Calculated properties

With hybrid DFT (HSE06), we obtain for BaCu2Se2 (barium copper selenide) (I4_1/amd) a unit cell volume (20 atoms) of 568.8 Å³. Calculations on ordered Hf0.5Zr0.5S1.5Se0.5 (P3m1) with PBE+D3(BJ) yield a unit cell volume of 133.9 Å³ and a number of atoms in the cell of 6. Calculations on HfTe2 (P-3m1) with optB88-vdW yield a cell volume of 92.09 Å³ and a number of atoms in the cell of 3. Calculations on Ge3O8Si (Pmmm) with r2SCAN+rVV10 yield a conventional cell volume of 106.4 Å³, a number of formula units Z of 1 and a volume per atom of 8.870 Å³. With DFT (r2SCAN), we obtain for TaTe (tantalum telluride) (P-6m2) a unit cell volume of 42.80 Å³ and a number of formula units Z of 1. Calculations on the Ba-Pt compound Ba2Pt (R-3m) with r2SCAN+rVV10 yield a conventional cell volume (hexagonal axes, Z = 3) of 399.7 Å³ and a volume per atom of 44.41 Å³. With DFT (r2SCAN), we obtain for Zr2TiO6 (zirconium titanium oxide) (P2_1/c) a unit cell volume of 822.2 Å³, a number of atoms in the cell of 72 and a volume per atom of 11.42 Å³. With DFT (r2SCAN), we obtain for Nb8Ga3C7 (niobium gallium carbide) (R-3m) a unit cell volume (hexagonal axes) of 704.7 Å³, a number of formula units Z of 3 and a volume per atom of 13.05 Å³. Calculations on Mg6SeTe5 (P-3m1) with DFT (PBEsol) yield a unit cell volume of 297.6 Å³ and a number of atoms in the cell of 12. With PET-OMat-S+D3(BJ) (machine-learned potential), we obtain for Cs2NaAlCl6 (cesium sodium aluminum chloride) (Fm-3m) a volume of the unit cell of 1082 Å³ and a number of formula units Z of 4. Calculations on Na2OTeZn (P4/mmm) with vdW-DF2 yield a cell volume V (Z = 1) of 99.19 Å³ and a volume per atom of 19.84 Å³. Calculations on YNi4In (P63mc) with DFT (r2SCAN) yield a volume of the conventional unit cell of 171.2 Å³ and a number of atoms in the cell of 12. With DFT (PBEsol), we obtain for Mg3Zn3In4N8 (magnesium zinc indium nitride) (C2) a unit-cell volume of 488.4 Å³ and a number of formula units Z of 2. With DFT (r2SCAN), we obtain for InZrN2 (indium zirconium nitride) (P4/mmm) a cell volume (Z = 1) of 50.67 Å³ and a volume per atom of 12.67 Å³. Calculations on the Pd-Cu compound PdCu4 (C2/m) with EAM (force field) yield a cell volume of 125.5 Å³ and a number of atoms in the cell of 10. Calculations on Ba2CaMgGe2 (Pmc21) with hybrid DFT (HSE06) yield a unit-cell volume (Z = 2) of 372.3 Å³ and a volume per atom of 31.02 Å³. With PBEsol+D4, we obtain for trigonal Te a unit-cell volume of 92.55 Å³ and a number of atoms in the cell of 3. Calculations on TlMgInCl6 (thallium magnesium indium chloride) (P312) with hybrid DFT (HSE06) yield a unit-cell volume of 270.6 Å³ and a number of formula units Z of 1. With MACE-MPA-0 (machine-learned potential), we obtain for In2GeSiO7 (Cm) a conventional cell volume of 284.9 Å³ and a number of formula units Z of 2. Calculations on 1T-NbSe2 with r2SCAN+rVV10 yield a cell volume of 66.09 Å³ and a number of atoms in the cell of 3. Calculations on KNaZnB2O5 (P-1) with DFT (r2SCAN) yield a volume of the unit cell (Z = 2) of 250.6 Å³. Calculations on the Ca-Y-Co compound CaY2Co (P4/mmm) with DFT (r2SCAN) yield a volume of the unit cell of 113.0 Å³ and a number of formula units Z of 1. With HSE06+D3, we obtain for ClH2I3Y2 (P3m1) a unit cell volume of 201.9 Å³ and a number of atoms in the cell of 8. Calculations on the La-In compound LaIn5 (Immm) with DFT (r2SCAN) yield a cell volume V (Z = 2) of 320.8 Å³ and a volume per atom of 26.73 Å³. With r2SCAN+U+rVV10, we obtain for NaAgFeCl5 (C2/c) a unit cell volume (Z = 4) of 825.6 Å³. With PET-OMat-S (machine-learned potential), we obtain for the Ru-Co compound Ru3Co (Pmm2) a unit cell volume of 52.07 Å³ and a number of formula units Z of 1. Calculations on MoS3TaTe (P3m1) with r2SCAN+D3(BJ)-ATM yield a unit cell volume of 123.0 Å³, a number of formula units Z of 1 and a volume per atom of 20.51 Å³. Calculations on YGaSe2 (yttrium gallium selenide) (R-3m) with r2SCAN+rVV10 yield a conventional cell volume (hexagonal axes) of 312.2 Å³, a number of atoms in the cell of 12 and a volume per atom of 26.02 Å³. With LAK, we obtain for zinc-blende BeSe (F-43m) a unit-cell volume (8 atoms) of 140.7 Å³. Calculations on PtNiGeSi (Pm) with PET-MAD-S 1.6 (machine-learned potential) yield a unit cell volume of 113.8 Å³ and a number of formula units Z of 2. Calculations on the Hf-Zn-Al compound Hf2ZnAl3 (R-3m) with DFT (r2SCAN) yield a unit cell volume (hexagonal axes, Z = 3) of 301.1 Å³ and a volume per atom of 16.73 Å³. With r2SCAN+rVV10, we obtain for RhO2 (rhodium oxide) (P-3m1) a unit cell volume (Z = 1) of 33.21 Å³.